First-principles data

## Sn4Ge4Se3STe4 (Cm)
r²SCAN+rVV10 results
volume of the conventional unit cell (32 atoms): 879.2 Å³
volume per atom: 27.47 Å³

## CaHIO (No. 62)
r²SCAN+rVV10 results
volume of the conventional unit cell (Z = 4): 352.5 Å³
volume per atom: 22.03 Å³

## ordered Mg0.5Zn0.5O (No. 156)
PET-OMat-S (machine-learned potential) results
volume of the conventional unit cell: 49.24 Å³
number of atoms in the cell: 4
volume per atom: 12.31 Å³

## Pb3CGe2 (Cm)
GGA-PBEsol results
volume of the conventional unit cell: 639.6 Å³
number of formula units Z: 4

## Al2NiPt (No. 123)
MACE-MPA-0 (machine-learned potential) results
volume of the conventional unit cell (4 atoms): 53.70 Å³

## InRh2Sn3 (No. 42)
r²SCAN results
volume of the conventional unit cell (Z = 4): 472.1 Å³
volume per atom: 19.67 Å³

## Mg5Y (No. 65)
MS-PBEl results
volume of the conventional unit cell (Z = 2): 300.0 Å³

## TlAlPAs (R3m)
PBEsol+D3 results
volume of the conventional unit cell (hexagonal axes): 296.8 Å³
number of atoms in the cell: 12

## Hg5Se2Te4Zn (No. 156)
r²SCAN results
remark: doubtful: two programs disagree under PBEsol
volume of the conventional unit cell: 387.8 Å³
number of formula units Z: 1
volume per atom: 32.32 Å³

## Gd2NBr2 (P3m1)
r²SCAN+rVV10 results
volume of the conventional unit cell (5 atoms): 115.3 Å³

## NbCu3Zn2 (P4/mmm)
r²SCAN results
volume of the conventional unit cell: 79.44 Å³
number of formula units Z: 1
volume per atom: 13.24 Å³

## CaLa2Ga3 (P4/mmm)
r²SCAN results
volume of the conventional unit cell: 156.1 Å³
number of atoms in the cell: 6
volume per atom: 26.02 Å³

## O6RuSr2Ti (No. 87)
GGA-PBE results
volume of the conventional unit cell: 244.5 Å³
number of formula units Z: 2

## TaNbMo (P3m1)
optB88-vdW results
volume of the conventional unit cell: 51.98 Å³
number of formula units Z: 1

## Au2Lu5Na3O10 (No. 166)
r²SCAN results
volume of the conventional unit cell (hexagonal axes, 60 atoms): 841.8 Å³
volume per atom: 14.03 Å³

## CrMn2Si (No. 225)
DFT-LDA results
volume of the conventional unit cell: 166.7 Å³
number of atoms in the cell: 16